Simulation summary

Crystal & Space group & Case & Theory & Energy of Mn²⁺'s emission from r2SCAN+U [eV] \\
\hline
Mg2ScSbO6 & R3 & - & r²SCAN+U, scaled to measurement & 1.77 \\
defect chalcopyrite CdAl$_{2}$S$_{4}$ & - & - & r²SCAN+U, scaled to measurement & 2.15 \\
MgCdSeS & Pca21 & ion: Mn2+, site: Cd & r²SCAN+U, scaled to measurement & 2.293 \\
Ca2Sn3O8 & R-3m & - & r²SCAN+U, scaled to measurement & 1.98 \\
corundum-type Mg$_{4}$Ta$_{2}$O$_{9}$ & - & - & r²SCAN+U, scaled to measurement & 1.68 \\